crystal  symmetry  case  measured  functional  remark  result
lithium cadmium iodide LiCdI3  #12  -  -  rev-vdW-DF2  -  hole effective mass (harmonic mean over directions) 0.722 mₑ
ScHg2AgSe2S2  #1  -  -  DFT-r2SCAN  doubtful  hole effective mass (harmonic mean over directions) 1.202 mₑ
Al2MgTe2Se2  #5  CB electrons  -  HSE06 with spin–orbit coupling  -  S (900 K, doping 1e+18 cm⁻³) -515 μV/K; S (900 K, doping 1e+19 cm⁻³) -321 μV/K; S (900 K, doping 1e+20 cm⁻³) -162 μV/K
SrIr2In2 intermetallic  #139  -  -  DFT-PBEsol  -  lowest zone-center optical phonon frequency (negative if imaginary) 75.47 1/cm
yttrium palladium oxide YPd2O4  #88  -  -  DFT-r2SCAN  -  modulus of elasticity in shear 66.8 GPa; Young's modulus (Y) 178 GPa; Poisson ratio 0.33; ρ_calc 7.35 g/cm3; K 174 GPa; universal elastic anisotropy index 0.81
RbCu2VS4  Ama2  interstitial H  -  r²SCAN with HSE06 band edges  -  0–0 transition energy for electron capture starting from charge state +1 1.18 eV; reorganization energy for electron capture by the q = +1 defect 0.26 eV; average phonon energy ⟨ħω⟩ for electron trapping at a defect of charge +1 85 meV; classical NMP barrier (e⁻ capture, initial charge state +1) 0.84 eV; luminescence peak if a centre of charge +1 captures an electron radiatively 0.93 eV; free-to-bound emission linewidth at 300 K (electron capture in charge state +1) 0.36 eV
orthorhombic ZrCaO3  -  -  bulk modulus 154 GPa (GdFeO3-type perovskite, isothermal, from high-pressure compression)  r²SCAN+rVV10  -  K_0 167 GPa
Ba2Sb2Te5  P212121  -  -  HSEsol  -  net magnetic moment μ 0.00 μB/atom
Y4Mg5 intermetallic  #139  -  -  DFT-r2SCAN  -  avg. Bader charge (Y) 0.76 e; avg. Bader charge (Mg) -0.50 e
barium cerium oxide Ba6CeO8  #225  -  -  DFT-r2SCAN  -  √⟨u²⟩ per Cartesian component for Ba at 0 K 0.040 Å; √⟨u²⟩ per Cartesian component for Ce at 0 K 0.031 Å; √⟨u²⟩ per Cartesian component for O at 0 K 0.067 Å
strontium cobalt gold nitride Sr2CoAuN  #123  -  -  DFT-r2SCAN  -  Fermi-level DOS projected onto Sr 4d orbitals (per eV per Sr atom) 0.53; Fermi-level DOS projected onto Co 3d orbitals (per eV per Co atom) 0.49; Fermi-level DOS projected onto Au 5d orbitals (per eV per Au atom) 0.034; Fermi-level DOS projected onto N 2p orbitals (per eV per N atom) 0.079
rhodium platinum boride Rh3Pt3B2  #63  -  -  DFT-r2SCAN  -  Drude plasma energy ħΩ_p 4.60 eV; root-mean-square Fermi velocity 4.07 ×10⁵ m/s; electrical resistivity times electron MFP 10.9 ×10⁻¹⁶ Ω m²; minimum unscreened plasma frequency 3.20 eV; maximum plasma frequency 6.27 eV; ρλ along the most favorable axis 6.01 ×10⁻¹⁶ Ω m²
barium calcium fluoride Ba2CaF6  #71  -  -  r²SCAN-L  doubtful: it includes the strain energy of another functional's geometry  formation energy from the elements -4.02 eV/atom
Nb2Hf4C3N3  #10  C_i^0 defect, 24-atom supercell, elemental reference states  -  OFR2  doubtful: it includes the strain energy of another functional's geometry  defect formation enthalpy ΔH_f 4.92 eV
Lu7HfW11SbO48  P1  -  -  DFT-HSE06  -  calculated SOC-corrected band gap 4.96 eV
GaNaTeO5  #15  -  -  DFT-r2SCAN  -  electron effective mass m* 0.41 mₑ